Task: estimate the r2SCAN result for RhNiCo4 in Amm2, orthorhombic.
Answer: unit cell volume (Z = 2) 135.5 Å³

Task: estimate the r2SCAN result for cubic Li3Bi in Fm-3m.
Answer: cell volume (Z = 4) 299.0 Å³ and volume per atom 18.69 Å³